NaPt4Si3 [P4/mmm] by r2SCAN → total magnetic moment 0.00 μB per formula unit
EuZrP2 [R-3m] by r2SCAN → total magnetic moment 0.00 μB per formula unit
NbCo3NiAg [R3m] by HSE06 (remark: another spin order may be lower) → total magnetic moment 4.82 μB per formula unit
trititanium aluminide [Fm-3m] by PBE → total magnetic moment 1.83 μB per formula unit
Ni6Ru7Al12Te [P-4m2] by r2SCAN → total magnetic moment 0.00 μB per formula unit
CaCu5-type LaCu5 [P6/mmm] by r2SCAN → total magnetic moment 0.00 μB per formula unit
Hf6Co8Be15 [Fm-3m] by r2SCAN (remark: the magnetic order is undecided) → total magnetic moment 0.00 μB per formula unit
Fe3AlGe [R-3m] by r2SCAN → total magnetic moment 0.00 μB per formula unit
BaAuGa [P213] by r²SCAN+rVV10 → total magnetic moment 0.00 μB per formula unit
silica [P2_12_12_1] by r2SCAN → total magnetic moment 0.00 μB per formula unit
Y2MoO6 [C2/m] by r2SCAN → total magnetic moment 0.00 μB per formula unit
BaMn2PAs [I4mm] by optB88-vdW (remark: other calculations of this phase find no net moment) → total magnetic moment 2.98 μB per formula unit
KNaVF6 [P4/nmm] by r2SCAN (remark: the magnetic order is undecided) → total magnetic moment 1.00 μB per formula unit
Ca4MnHgO6 [C2/m] by HSE06 (remark: another spin order may be lower) → total magnetic moment 5.00 μB per formula unit
Sc4HfN5 [I4/mmm] by r2SCAN → total magnetic moment 0.00 μB per formula unit
CeZr2GeO8 [I-42m] by r²SCAN+rVV10 → total magnetic moment 0.00 μB per formula unit
germanium telluride [R-3m] by r²SCAN+rVV10 → total magnetic moment 0.00 μB per formula unit
Mn4SiO10 [P42/mnm] by r²SCAN+U → total magnetic moment 0.00 μB per formula unit
SrTa2O3(PO4)2 [R-3m] by r2SCAN → total magnetic moment 0.00 μB per formula unit
potassium hexafluoroosmate(V) [R-3] by r2SCAN (remark: other calculations of this phase find no net moment) → total magnetic moment 3.00 μB per formula unit
manganese aluminate spinel by SCAN (remark: not the ground state) → total magnetic moment 5.00 μB per formula unit
cubic cesium perchlorate [F-43m] by HSE06 → total magnetic moment 0.00 μB per formula unit
Bi2WO6 [C2] by r2SCAN → total magnetic moment 0.00 μB per formula unit
cubic cesium germanium triiodide by r2SCAN → total magnetic moment 0.00 μB per formula unit